{"compound": "Mn1 O9 Se3", "space_group": "Cc, #9", "method": "r2SCAN+U", "largest on-site spin moment (sphere-integrated) [μ_B]": 4.24, "total energy of the lowest non-AM ordering minus that of the lowest AM ordering [meV per magnetic atom]": -0.3}
{"compound": "Sr4MnN4", "space_group": "Pnma", "method": "DFT (r2SCAN)", "volume [A^3/atom]": 19.4}
{"compound": "Al4 Ge1 Ir1(001) surface", "space_group": "I41/amd, #141", "system": "terminated by a half layer of Al, with IrGe beneath", "method": "DFT (r2SCAN)", "work function Φ [eV]": 4.15}
{"compound": "Mo5 Y1", "space_group": "P4/mmm, #123", "method": "DFT-PBEsol", "near-Fermi-level density of states (DOS, window half-width ≈ 0.2 eV) [states/eV per atom]": 0.780, "polarization-averaged intraband plasma energy [eV]": 5.644, "Drude ħω_p (ab-plane component) [eV]": 6.282, "unscreened plasma frequency along c [eV]": 4.078, "direction-averaged resistivity scaling figure of merit (ρ0λ) [10⁻¹⁶ Ω m²]": 8.742, "ρλ figure of merit for basal-plane transport [10⁻¹⁶ Ω m²]": 6.934}
{"compound": "SrZn2GaGe", "space_group": "I4mm", "method": "HISS", "lowest optical phonon frequency at Γ (imaginary shown as negative) [cm⁻¹]": 77.17}
{"compound": "V(PO4)F", "space_group": "C2/c", "method": "r2SCAN+rVV10", "mass density [g cm⁻³]": 3.47, "energy relative to competing phases [meV atom⁻¹]": -7, "cohesive energy [eV per atom]": 5.59}
{"compound": "Cu1 Ge24 Sc4 V23(110) surface", "space_group": "C2, #5", "method": "DFT (r2SCAN)", "surface energy σ [J m-2]": 1.76}
{"compound": "sodium phosphide", "space_group": "P63cm, #185", "method": "r2SCAN shifted to the HSE06 gap", "computed absorption onset relative to the band gap [eV]": 0.05, "direct absorption onset at α = 10 μm⁻¹ [eV]": 2.46, "direct absorption coefficient at 589 nm [per μm]": 7.7, "ideal solar conversion efficiency of a 0.5 micron thick PV cell without phonon-assisted absorption [%]": 30.1}
{"compound": "Ba2 Cu3 O6 Sr1", "space_group": "P4/mmm, #123", "method": "DFT (r2SCAN)", "computed band gap [eV]": 0.00}
{"compound": "Fe4 Mg3 Mo6 O24", "space_group": "P-1, #2", "method": "r2SCAN+U", "formation energy relative to the convex hull [meV atom⁻¹]": 75, "mass density [g cm⁻³]": 4.31}
{"compound": "CaMo0.5Mn0.5O3", "space_group": "Pnma", "system": "random alloy", "method": "r2SCAN+U", "formation enthalpy [eV per atom]": -2.62}
{"compound": "Ac4 Li1 O8 Rh1", "space_group": "Cmmm, #65", "method": "DFT (r2SCAN)", "distance between the nearest rhodium and oxygen atoms [Å]": 1.98, "distance between the nearest lithium and oxygen atoms [Å]": 2.17, "distance between the nearest actinium and oxygen atoms [Å]": 2.47}
{"compound": "In1 Zr2", "space_group": "I4/mmm, #139", "method": "r2SCAN+SOC", "near-Fermi-level density of states (DOS, window half-width ≈ 0.2 eV) [states/eV per atom]": 0.968, "average electron speed at the Fermi level [10⁵ m/s]": 3.525}
{"compound": "Nb1 O5 Se1", "space_group": "P1, #1", "method": "DFT (r2SCAN)", "remark": "signs depend on the cell's orientation", "second-order non-linear optical coefficient d16 [pm/V]": -2.13, "second-order non-linear optical coefficient d14 [pm/V]": -1.34, "second-order non-linear optical coefficient d12 [pm/V]": -0.86, "second-order non-linear optical coefficient d31 [pm/V]": -0.03}
{"compound": "K1 O13 P4 Ta1", "space_group": "P212121, #19", "system": "substitutional N on the O site, under growth conditions most conducive to the defect, on the 4a site at (0.01, 0.27, 0.51)", "method": "r2SCAN with HSE06 band edges", "charge-state 0 formation energy (EF at the VB maximum) [eV]": 2.26, "charge-state -1 formation energy (EF at the VB maximum) [eV]": 4.43}
{"compound": "In1 O8 Sc1 W2(0001) surface", "space_group": "P-3m1, #164", "system": "terminated by a half layer of In, with O beneath", "method": "r2SCAN+U", "azimuthally averaged tensile surface stress [N/m]": -0.2}